DFT results

Ni5ZnAl4 (space group P4/mmm)
functional: DFT-r2SCAN
E_above_hull: 1 meV/atom
energy of cohesion: 4.50 eV/atom
DOS(E<sub>F</sub>): 0.42 per eV per atom
Sommerfeld parameter γ from the bare DOS at E<sub>F</sub>: 10.0 mJ/(mol K²)
volumetric mass density: 6.62 g cm⁻³

PdPtSn2 (space group P21/m)
functional: DFT-r2SCAN
E_above_hull: 116 meV/atom
energy of cohesion: 4.51 eV/atom
DOS(E<sub>F</sub>): 0.35 per eV per atom
Sommerfeld parameter γ from the bare DOS at E<sub>F</sub>: 3.28 mJ/(mol K²)
volumetric mass density: 11.53 g cm⁻³
formation energy per atom including spin-orbit coupling: -0.414 eV/atom

orthorhombic VZrB<sub>4</sub> (space group Pbam)
functional: DFT-r2SCAN
E_above_hull: 82 meV/atom
energy of cohesion: 6.69 eV/atom
DOS(E<sub>F</sub>): 0.21 per eV per atom
Sommerfeld parameter γ from the bare DOS at E<sub>F</sub>: 2.94 mJ/(mol K²)
volumetric mass density: 5.53 g cm⁻³

CrRhSnO6 (space group P42nm)
functional: DFT-r2SCAN
E_above_hull: 71 meV/atom
energy of cohesion: 4.85 eV/atom
DOS(E<sub>F</sub>): 0.08 per eV per atom
Sommerfeld parameter γ from the bare DOS at E<sub>F</sub>: 1.62 mJ/(mol K²)
volumetric mass density: 6.39 g cm⁻³
formation energy per atom including spin-orbit coupling: -1.598 eV/atom

orthorhombic Pd<sub>2</sub>Y<sub>3</sub>Si<sub>3</sub> (space group Cmcm)
functional: DFT-r2SCAN
E_above_hull: 4 meV/atom
energy of cohesion: 5.33 eV/atom
DOS(E<sub>F</sub>): 0.30 per eV per atom
Sommerfeld parameter γ from the bare DOS at E<sub>F</sub>: 5.60 mJ/(mol K²)
volumetric mass density: 5.96 g cm⁻³

orthorhombic Au<sub>5</sub>Mg<sub>3</sub> (space group Cmmm)
functional: DFT-r2SCAN
E_above_hull: 13 meV/atom
energy of cohesion: 3.28 eV/atom
DOS(E<sub>F</sub>): 0.25 per eV per atom
Sommerfeld parameter γ from the bare DOS at E<sub>F</sub>: 4.80 mJ/(mol K²)
volumetric mass density: 12.62 g cm⁻³
formation energy per atom including spin-orbit coupling: -0.505 eV/atom

rhombohedral Ni<sub>3</sub>Ge<sub>2</sub> (space group R-3m)
functional: DFT-r2SCAN
E_above_hull: 6 meV/atom
energy of cohesion: 4.61 eV/atom
DOS(E<sub>F</sub>): 0.60 per eV per atom
Sommerfeld parameter γ from the bare DOS at E<sub>F</sub>: 7.00 mJ/(mol K²)
volumetric mass density: 8.24 g cm⁻³

GdU4N4S5 (space group I4/mmm)
functional: DFT-r2SCAN
E_above_hull: 5 meV/atom
energy of cohesion: 6.13 eV/atom
DOS(E<sub>F</sub>): 0.58 per eV per atom
Sommerfeld parameter γ from the bare DOS at E<sub>F</sub>: 19.3 mJ/(mol K²)
volumetric mass density: 8.76 g cm⁻³
formation energy per atom including spin-orbit coupling: -1.896 eV/atom